DFT results

When BaScGa2 [P4/mmm] is calculated with r2SCAN meta-GGA, the V/N is 25.1 A^3/atom.
When CoPt₆In [P4/mmm, no. 123] (+1% (001) biaxial strain) is calculated with r2SCAN meta-GGA (remark: not the ground state), the V/N is 15.5 A^3/atom.
We ran HSE06 hybrid DFT on In₃AlGa₂P₃Sb₃ [P31m, no. 157] (P31m chemical order, 67% hetero-pairs) and found that its V/N is 27.3 A^3/atom.
We ran r2SCAN meta-GGA on Fe2CuAl [I4/mmm] and found that its V/N is 12.2 A^3/atom.
When La₂Pt [Pnma, no. 62] is calculated with r2SCAN meta-GGA, the V/N is 28.9 A^3/atom.
We ran r²SCAN+rVV10 on KSbS₃ [P2₁, no. 4] and found that its V/N is 28.1 A^3/atom.
When Ba₅Pt₂Au₅ [C2/m, no. 12] is calculated with r2SCAN meta-GGA, the V/N is 30.2 A^3/atom.
When PtCd4 [Ccce] is calculated with GGA-PBEsol (remark: doubtful), the V/N is 22.9 A^3/atom.